DFT results

Rb2RuBr2F4 in P-1 by r2SCAN shifted to the HSE06 gap → calculated onset above band gap 0.07 eV, onset of direct absorption at 10 per μm 3.32 eV, direct absorption at 589 nm 0.00 per μm, efficiency of an ideal solar cell 0.5 μm thick by direct absorption 5.2 %
LiCu2AsS4 in No. 121 by r2SCAN shifted to the HSE06 gap → calculated onset above band gap 0.11 eV, onset of direct absorption at 10 per μm 2.17 eV, direct absorption at 589 nm 8.2 per μm, efficiency of an ideal solar cell 0.5 μm thick by direct absorption 24.7 %
RbKTl2O2 in No. 8 by r2SCAN shifted to the HSE06 gap → calculated onset above band gap 0.66 eV, onset of direct absorption at 10 per μm 3.25 eV, direct absorption at 589 nm 0.00 per μm, efficiency of an ideal solar cell 0.5 μm thick by direct absorption 7.5 %
GaGeCl in No. 63 by r2SCAN+rVV10 shifted to the HSE06 gap → calculated onset above band gap 0.01 eV, onset of direct absorption at 10 per μm 2.28 eV, efficiency of an ideal solar cell 0.5 μm thick by direct absorption 31.1 %
NaP5 in No. 62 by r2SCAN shifted to the HSE06 gap → calculated onset above band gap 0.22 eV, onset of direct absorption at 10 per μm 2.68 eV, direct absorption at 589 nm 0.11 per μm, efficiency of an ideal solar cell 0.5 μm thick by direct absorption 16.2 %
CoGeS in No. 14 by r2SCAN shifted to the HSE06 gap → calculated onset above band gap 0.43 eV, onset of direct absorption at 10 per μm 1.08 eV, direct absorption at 589 nm 51 per μm, efficiency of an ideal solar cell 0.5 μm thick by direct absorption 8.6 %
K4Mg2PbSn in Amm2 by r2SCAN shifted to the HSE06 gap+SOC → calculated onset above band gap 0.34 eV, onset of direct absorption at 10 per μm 1.17 eV, direct absorption at 589 nm 70 per μm, efficiency of an ideal solar cell 0.5 μm thick by direct absorption 1.6 %
TaWO5 in No. 15 by r2SCAN+U shifted to the HSE06 gap → calculated onset above band gap 1.40 eV, onset of direct absorption at 10 per μm 3.21 eV, direct absorption at 589 nm 0.88 per μm, efficiency of an ideal solar cell 0.5 μm thick by direct absorption 13.1 %
Ag2Al2Te3S in No. 5 by r2SCAN+rVV10 shifted to the HSE06 gap → calculated onset above band gap 0.26 eV, onset of direct absorption at 10 per μm 3.26 eV, direct absorption at 589 nm 0.00 per μm, efficiency of an ideal solar cell 0.5 μm thick by direct absorption 14.2 %
GeSb2Te4 in No. 55 by r2SCAN+rVV10 shifted to the HSE06 gap → calculated onset above band gap 0.69 eV, onset of direct absorption at 10 per μm 1.20 eV, direct absorption at 589 nm 39 per μm, efficiency of an ideal solar cell 0.5 μm thick by direct absorption 5.3 %
Bi6MgNb3O18 in No. 1 by r2SCAN shifted to the HSE06 gap → calculated onset above band gap 0.18 eV, onset of direct absorption at 10 per μm 4.59 eV, direct absorption at 589 nm 5.7 per μm, efficiency of an ideal solar cell 0.5 μm thick by direct absorption 22.2 %
Tl3Tb2HoSe6 in No. 12 by r2SCAN+rVV10 shifted to the HSE06 gap (remark: 4f levels left out) → calculated onset above band gap 1.13 eV, onset of direct absorption at 10 per μm 3.42 eV, direct absorption at 589 nm 0.00 per μm, efficiency of an ideal solar cell 0.5 μm thick by direct absorption 3.8 %
Ba4BiTe2Cl in No. 139 by r2SCAN+rVV10 shifted to the HSE06 gap → calculated onset above band gap 0.06 eV, onset of direct absorption at 10 per μm 2.20 eV, direct absorption at 589 nm 9.1 per μm, efficiency of an ideal solar cell 0.5 μm thick by direct absorption 28.8 %
Na2Sc2USe6 in No. 12 by r2SCAN+rVV10 shifted to the HSE06 gap → calculated onset above band gap 0.08 eV, onset of direct absorption at 10 per μm 3.46 eV, direct absorption at 589 nm 0.00 per μm, efficiency of an ideal solar cell 0.5 μm thick by direct absorption 11.4 %
SrCo4O8 in No. 12 by r2SCAN+U shifted to the HSE06 gap → calculated onset above band gap 0.02 eV, onset of direct absorption at 10 per μm 2.89 eV, direct absorption at 589 nm 0.00 per μm, efficiency of an ideal solar cell 0.5 μm thick by direct absorption 12.4 %
MgZnPo2 in No. 122 by r2SCAN shifted to the HSE06 gap+SOC → calculated onset above band gap 0.00 eV, onset of direct absorption at 10 per μm 2.11 eV, direct absorption at 589 nm 10 per μm, efficiency of an ideal solar cell 0.5 μm thick by direct absorption 11.7 %
Zn3AsIBr2 in No. 6 by r2SCAN+rVV10 shifted to the HSE06 gap → calculated onset above band gap 0.30 eV, onset of direct absorption at 10 per μm 3.64 eV, direct absorption at 589 nm 0.00 per μm, efficiency of an ideal solar cell 0.5 μm thick by direct absorption 9.7 %
Ca4BiNSe in No. 63 by r2SCAN shifted to the HSE06 gap+SOC → calculated onset above band gap 0.43 eV, onset of direct absorption at 10 per μm 2.39 eV, direct absorption at 589 nm 6.4 per μm, efficiency of an ideal solar cell 0.5 μm thick by direct absorption 19.9 %
AlTeS3 in No. 14 by r2SCAN+rVV10 shifted to the HSE06 gap → calculated onset above band gap 0.02 eV, onset of direct absorption at 10 per μm 0.78 eV, efficiency of an ideal solar cell 0.5 μm thick by direct absorption 24.6 %
hexagonal ZnTe in No. 186 by r2SCAN+rVV10 shifted to the HSE06 gap → calculated onset above band gap 0.07 eV, onset of direct absorption at 10 per μm 3.47 eV, direct absorption at 589 nm 0.00 per μm, efficiency of an ideal solar cell 0.5 μm thick by direct absorption 13.6 %
RbAuH2 in I4/mcm by r2SCAN shifted to the HSE06 gap → calculated onset above band gap 1.19 eV, onset of direct absorption at 10 per μm 3.75 eV, direct absorption at 589 nm 0.00 per μm, efficiency of an ideal solar cell 0.5 μm thick by direct absorption 1.2 %
TiCl3 in C2/c by r2SCAN+U+rVV10 shifted to the HSE06 gap → calculated onset above band gap 0.08 eV, onset of direct absorption at 10 per μm 4.56 eV, direct absorption at 589 nm 0.00 per μm, efficiency of an ideal solar cell 0.5 μm thick by direct absorption 7.3 %
CdZnS2 in P-4m2 by r2SCAN shifted to the HSE06 gap → calculated onset above band gap 0.04 eV, onset of direct absorption at 10 per μm 3.80 eV, direct absorption at 589 nm 0.00 per μm, efficiency of an ideal solar cell 0.5 μm thick by direct absorption 10.6 %
Cs3NiCl7 in No. 127 by r2SCAN+U+rVV10 shifted to the HSE06 gap → calculated onset above band gap 0.05 eV, onset of direct absorption at 10 per μm 2.56 eV, direct absorption at 589 nm 3.9 per μm, efficiency of an ideal solar cell 0.5 μm thick by direct absorption 24.6 %
GeSe in No. 59 by r2SCAN shifted to the HSE06 gap → calculated onset above band gap 0.20 eV, onset of direct absorption at 10 per μm 1.28 eV, direct absorption at 589 nm 69 per μm, efficiency of an ideal solar cell 0.5 μm thick by direct absorption 10.3 %
ZnScInSe3 in No. 11 by r2SCAN+rVV10 shifted to the HSE06 gap → calculated onset above band gap 0.89 eV, onset of direct absorption at 10 per μm 2.71 eV, direct absorption at 589 nm 0.63 per μm, efficiency of an ideal solar cell 0.5 μm thick by direct absorption 11.2 %
Y2H4Se in R-3m by r2SCAN shifted to the HSE06 gap → calculated onset above band gap 0.29 eV, onset of direct absorption at 10 per μm 3.01 eV, direct absorption at 589 nm 0.00 per μm, efficiency of an ideal solar cell 0.5 μm thick by direct absorption 15.4 %
CuV5O12 in C2 by r2SCAN+U shifted to the HSE06 gap → calculated onset above band gap 0.04 eV, onset of direct absorption at 10 per μm 1.87 eV, direct absorption at 589 nm 16 per μm, efficiency of an ideal solar cell 0.5 μm thick by direct absorption 28.9 %
Ca2MnN2 in C2/m by r2SCAN shifted to the HSE06 gap → calculated onset above band gap 0.01 eV, onset of direct absorption at 10 per μm 0.68 eV, direct absorption at 589 nm 23 per μm, efficiency of an ideal solar cell 0.5 μm thick by direct absorption 21.4 %
K3LaPr2Te6 in C2/m by r2SCAN+rVV10 shifted to the HSE06 gap (remark: 4f levels left out) → calculated onset above band gap 0.67 eV, onset of direct absorption at 10 per μm 2.79 eV, direct absorption at 589 nm 0.00 per μm, efficiency of an ideal solar cell 0.5 μm thick by direct absorption 6.9 %
GaTe in R3m by r2SCAN+rVV10 shifted to the HSE06 gap → calculated onset above band gap 0.99 eV, onset of direct absorption at 10 per μm 2.89 eV, direct absorption at 589 nm 1.1 per μm, efficiency of an ideal solar cell 0.5 μm thick by direct absorption 12.4 %
C18H9N5 in No. 2 by r2SCAN+rVV10 shifted to the HSE06 gap → calculated onset above band gap 0.08 eV, onset of direct absorption at 10 per μm 2.30 eV, direct absorption at 589 nm 0.00 per μm